monoclinic Mo2Ta2C3(001) slab [#12], 10.4 Å thick layer / PBEsol / vacuum work function: 3.92 eV
TlAg2HfCl8 [P-1] / r2SCAN+rVV10 / average volume per atom: 25.9 Å3/atom
monoclinic Ag4Cl3F2 [#15] / r2SCAN / silver 4d occupation number per atom: 9.8 / normalized first moment of the occupied Ag 4d projected density of states about EF: -2.35 eV / chlorine 3p occupation number per atom: 5.5 / normalized first moment of the occupied Cl 3p projected density of states about EF: -3.04 eV / fluorine 2p occupation number per atom: 5.7 / normalized first moment of the occupied F 2p projected density of states about EF: -3.82 eV
monoclinic HfRb2Br4I2 [#12], cell parameters taken from Rb2TiBr4I2 / PBEsol / calculated electronic band gap: 2.59 eV